crystal	symmetry	method	result
monoclinic K3PuO4(OH)2·2H2O	#14	r²SCAN+U	n(O 2p) per atom summed over filled states 4.8; centroid of the occupied O 2p PDOS (E_VBM = 0) -2.39 eV; n(H 1s) per atom summed over filled states 0.4; centroid of the occupied H 1s PDOS (E_VBM = 0) -6.45 eV
La2AgGa	Fm-3m	r²SCAN	n(Ga 4s) per atom summed over filled states 1.3; DOS-weighted average of E − EF over occupied Ga 4s states -5.77 eV; n(Ga 4p) per atom summed over filled states 2.3; DOS-weighted average of E − EF over occupied Ga 4p states -1.16 eV
orthorhombic Ac2LiCsSe4	#63	r²SCAN+rVV10	n(Cs 5p) per atom summed over filled states 6.0; centroid of the occupied Cs 5p PDOS (E_VBM = 0) -7.35 eV; n(Ac 6d) per atom summed over filled states 1.8; n(Ac 5f) per atom summed over filled states 0.5; centroid of the occupied Ac 5f PDOS (E_VBM = 0) -1.86 eV; n(Se 4p) per atom summed over filled states 4.8
NaPuO2	C2/c	r²SCAN+U	n(Pu 6d) per atom summed over filled states 1.3; centroid of the occupied Pu 6d PDOS (E_VBM = 0) -4.65 eV; n(Pu 5f) per atom summed over filled states 5.3; centroid of the occupied Pu 5f PDOS (E_VBM = 0) -0.90 eV; n(O 2p) per atom summed over filled states 4.9; centroid of the occupied O 2p PDOS (E_VBM = 0) -4.17 eV
cubic Cu3BaNa4F12	#204	r²SCAN+U	n(Ba 5p) per atom summed over filled states 5.9; centroid of the occupied Ba 5p PDOS (E_VBM = 0) -9.79 eV; n(Cu 3d) per atom summed over filled states 9.1; centroid of the occupied Cu 3d PDOS (E_VBM = 0) -2.37 eV; n(F 2p) per atom summed over filled states 5.8; centroid of the occupied F 2p PDOS (E_VBM = 0) -2.04 eV
K2PaUS6	P4/mmm	r²SCAN+rVV10	n(K 3p) per atom summed over filled states 6.0; centroid of the occupied K 3p PDOS (E_VBM = 0) -13.32 eV; n(Pa 6d) per atom summed over filled states 2.8; n(Pa 5f) per atom summed over filled states 1.7; centroid of the occupied Pa 5f PDOS (E_VBM = 0) -1.66 eV; n(U 6d) per atom summed over filled states 2.7
orthorhombic LiNH3I	#36	r²SCAN+rVV10	n(N 2p) per atom summed over filled states 4.4; centroid of the occupied N 2p PDOS (E_VBM = 0) -4.50 eV; n(H 1s) per atom summed over filled states 0.5; centroid of the occupied H 1s PDOS (E_VBM = 0) -6.07 eV; n(I 5p) per atom summed over filled states 5.7; centroid of the occupied I 5p PDOS (E_VBM = 0) -0.65 eV
trigonal YBa2Se3	#164	r²SCAN+rVV10	n(Ba 5p) per atom summed over filled states 6.0; DOS-weighted average of E − EF over occupied Ba 5p states -14.36 eV; n(Y 4d) per atom summed over filled states 2.0; n(Se 4p) per atom summed over filled states 5.1; DOS-weighted average of E − EF over occupied Se 4p states -4.01 eV
triclinic C10H12O2S4W	#2	r²SCAN+rVV10	n(O 2p) per atom summed over filled states 4.4; centroid of the occupied O 2p PDOS (E_VBM = 0) -6.61 eV; n(S 3p) per atom summed over filled states 4.1; centroid of the occupied S 3p PDOS (E_VBM = 0) -2.90 eV
trigonal Ga2MoTa3C2	#156	r²SCAN	n(Ta 5d) per atom summed over filled states 3.9; DOS-weighted average of E − EF over occupied Ta 5d states -3.76 eV; n(Mo 4d) per atom summed over filled states 5.2; DOS-weighted average of E − EF over occupied Mo 4d states -3.58 eV; n(Ga 4s) per atom summed over filled states 1.1; DOS-weighted average of E − EF over occupied Ga 4s states -6.98 eV
Co3Sb4O6F6	R3	r²SCAN+U	n(O 2p) per atom summed over filled states 5.1; centroid of the occupied O 2p PDOS (E_VBM = 0) -3.57 eV; n(F 2p) per atom summed over filled states 5.7; centroid of the occupied F 2p PDOS (E_VBM = 0) -3.60 eV
C8H18F6O6P2S2	R-3m	r²SCAN+rVV10	n(O 2p) per atom summed over filled states 4.9; centroid of the occupied O 2p PDOS (E_VBM = 0) -2.39 eV; n(S 3p) per atom summed over filled states 1.4; centroid of the occupied S 3p PDOS (E_VBM = 0) -5.66 eV; n(F 2p) per atom summed over filled states 5.1; centroid of the occupied F 2p PDOS (E_VBM = 0) -5.61 eV